First-principles data

| Compound | Symmetry | System | Functional | Remark | Result |
|---|---|---|---|---|---|
| NiPdAs | P-62m, hexagonal | point defect V_As[0], 2c position, (x, y, z) = (1/3, 2/3, 0), arsenic-rich regime | r2SCAN meta-GGA | - | defect formation energy (no ionic relaxation) 1.28 eV; change in net magnetic moment 0.0 Bohr magnetons |
| Rb2AuCl | Cmcm, orthorhombic | - | CAM-B3LYP | without LO-TO splitting | highest Γ-point phonon frequency 145 cm⁻¹ |
| Sr2OSe | P4/nmm, tetragonal | - | r2SCAN+rVV10 | without LO-TO splitting | highest Γ-point phonon frequency 433 cm⁻¹ |
| La4Bi2PTe | P2/m | - | r2SCAN+rVV10 | - | CIE L* 66; CIELAB a* (+ red, − green) -2; b* value -3; chroma C* 4 |